Calculated properties

We ran DFT-LDA on C₁₈H₁₅BrF₃NO in P1 and found that its hole effective mass (harmonic mean over directions) is 2.851 m_e.

We ran optB88-vdW on C₈H₃₂B₆CrO₂ in P2₁/c (under 4.5 GPa) (remark: not the ground state; doubtful: the run may have ended in a false, metastable or unconverged electronic or spin state) and found that its hole effective mass (harmonic mean over directions) is 8.236 m_e and its maximum local spin moment is 1.792 Bohr magnetons.

We ran DFT-LDA on Ga₂In₂S₃Se in P3m1 and found that its hole effective mass (harmonic mean over directions) is 0.530 m_e, its polycrystalline shear modulus in the Voigt-Reuss-Hill approximation is 18.54 GPa, its E_Hill is 47.10 GPa, its elastic constant C11 is 94.26 GPa and its elastic constant C12 is 28.65 GPa.

When CuLuOTe in P4/nmm is calculated with LDA+U (remark: doubtful), the hole effective mass (harmonic mean over directions) is 0.385 m_e.

When BaCoLa₂O₁₂SrTe₂ in R3 is calculated with r²SCAN+rVV10 (remark: doubtful), the hole effective mass (harmonic mean over directions) is 7.558 m_e.

When HfO₄Sn in P4̄m2 (under 3 GPa) is calculated with MS2, the hole effective mass (harmonic mean over directions) is 1.464 m_e.

When OsO4 in I-42m (at 4 GPa) is calculated with rev-vdW-DF2, the hole effective mass (harmonic mean over directions) is 3.159 m_e.

When O₆PbSSr in P312 is calculated with DFT (PBEsol), the hole effective mass (harmonic mean over directions) is 4.329 m_e, the polycrystalline shear modulus in the Voigt-Reuss-Hill approximation is 41.28 GPa, the E_Hill is 108.7 GPa, the elastic constant C11 is 211.6 GPa and the elastic constant C12 is 122.8 GPa.

When AsCa₂N₃ in Cmc2₁ is calculated with DFT (PBEsol), the hole effective mass (harmonic mean over directions) is 2.606 m_e.

When AuCs in Pm3̄m (under 4 GPa) is calculated with rev-vdW-DF2, the hole effective mass (harmonic mean over directions) is 0.088 m_e.

We ran DFT (r2SCAN) on Cl₂CoS₂ in C2/m and found that its hole effective mass (harmonic mean over directions) is 0.995 m_e.

When C10H4Br2N4S4 in P21/c (at 3 GPa) is calculated with r²SCAN+D3(BJ), the hole effective mass (harmonic mean over directions) is 1.055 m_e.

When GeS₂Se₂Si in C2/m (1:1 superlattice) is calculated with GLLB-SC, the hole effective mass (harmonic mean over directions) is 1.575 m_e.

We ran DFT (PBEsol) on cubic CdSe in F4̄3m and found that its hole effective mass (harmonic mean over directions) is 0.124 m_e, its polycrystalline shear modulus in the Voigt-Reuss-Hill approximation is 15.38 GPa, its E_Hill is 42.04 GPa, its elastic constant C11 is 64.06 GPa, its elastic constant C12 is 46.51 GPa and its elastic constant C44 is 22.39 GPa. Experiment gives CdSe (F-43m) a Young's modulus of 53 GPa (film, on GaSb (211)B substrate, nanoindentation). Experiment gives CdSe (P63mc) a hole mass of 0.6 m_e (density-of-states) and a shear modulus of 15.3 GPa.

When BiCsInK in R3m is calculated with DFT (PBEsol), the hole effective mass (harmonic mean over directions) is 0.628 m_e.

When Sn4Hg2S3Te3 in Pm is calculated with DFT (PBEsol), the hole effective mass (harmonic mean over directions) is 0.350 m_e.

When KO in P6₃/mmc is calculated with PBEsol+D3(BJ) (remark: doubtful), the hole effective mass (harmonic mean over directions) is 2.718 m_e.

When C14H14Cl2HgN2O in P-1 (at 3 GPa) is calculated with DFT (r2SCAN), the hole effective mass (harmonic mean over directions) is 3.567 m_e.

We ran PBEsol+D3 on Al₂As₂GaP in I4̄m2 and found that its hole effective mass (harmonic mean over directions) is 0.227 m_e.

When SrYAgTe3 in Cmcm is calculated with DFT-LDA, the hole effective mass (harmonic mean over directions) is 0.300 m_e.

We ran DFT (r2SCAN) on Y2ScAlN4 in C2/m and found that its hole effective mass (harmonic mean over directions) is 0.440 m_e, its polycrystalline shear modulus in the Voigt-Reuss-Hill approximation is 113.1 GPa, its E_Hill is 283.0 GPa, its Poisson's ratio (Hill) is 0.251 and its longitudinal acoustic velocity (polycrystalline average) is 8.116 km/s.

When ZnNiO2 in Pmmm is calculated with N12 (remark: doubtful), the hole effective mass (harmonic mean over directions) is 1.397 m_e.

We ran SCAN+rVV10 on Ag₂HgS₃SeSi in Cm and found that its hole effective mass (harmonic mean over directions) is 1.005 m_e.

We ran rev-vdW-DF2 on AgAuLi₂S₄Ti in I222 and found that its hole effective mass (harmonic mean over directions) is 0.706 m_e.